Simulation summary

Crystal & Symmetry & Functional & Best power factor with electrons, as a mean over directions, by a model fitted to full matrix elements [μW/(cm K²)] & Best power factor with holes, as a mean over directions, by a model fitted to full matrix elements [μW/(cm K²)] \\
\hline
NaSmSe$_{2}$ & R-3m & a model fitted to full electron-phonon transport (PBEsol, on bands fitted to HSE06's) & 9.5 & 11 \\